Computed values

Crystal  Symmetry  Case  Method  Surface energy [J/m2]
Tb4FeCr3O12  P2/m  (013) surface  r²SCAN+rVV10  1.49